Computed values

YIn3S6 [P21/m, No. 11], holes / r²SCAN with spin–orbit coupling / S at carrier concentration 1e+18 cm⁻³ and T = 300 K: 610 μV/K / S at carrier concentration 1e+19 cm⁻³ and T = 300 K: 412 μV/K / S at carrier concentration 1e+20 cm⁻³ and T = 300 K: 219 μV/K / S at carrier concentration 1e+21 cm⁻³ and T = 300 K: 49 μV/K